[r2SCAN] Rb2MgNp3O12 (space group R-3m): unit cell volume (hexagonal axes) = 935.3 Å³, number of atoms in the cell = 54
[optB88-vdW] monoclinic TiPdSi2 (space group P21/m): unit cell volume (8 atoms) = 123.6 Å³, volume per atom = 15.45 Å³
[PBEsol] hexagonal MgGeN2 (magnesium germanium nitride) (space group P63/mmc): cell volume V (8 atoms) = 110.2 Å³
[HSEsol] C14 ScMn2 (space group P63/mmc): cell volume V = 220.8 Å³, number of atoms in the cell = 12
[PBE] orthorhombic CrAsP4 (space group Pna21): volume of the unit cell (Z = 4) = 390.5 Å³
[r2SCAN] orthorhombic Y2Rh2In (space group Immm): unit-cell volume (10 atoms) = 212.6 Å³
[r2SCAN] tetragonal ZnGa (space group I41md): volume of the conventional unit cell (8 atoms) = 131.6 Å³
[PET-MAD-S 1.6 (machine-learned potential)] orthorhombic ZrV2Mo3 (space group Cmmm): conventional cell volume (Z = 2) = 190.7 Å³
[PET-MAD-S 1.6 (machine-learned potential)] cubic NbTa2 (space group Fd-3m): unit cell volume (Z = 8) = 453.2 Å³
[r2SCAN] trigonal Al2B (space group P-3m1): cell volume V = 75.36 Å³, number of atoms in the cell = 6
[LAK] tetragonal SrMoS4 (space group I41/amd): cell volume (Z = 4) = 709.5 Å³
[HISS] ZnSnSb2 (space group I-42d): conventional cell volume (Z = 4) = 497.8 Å³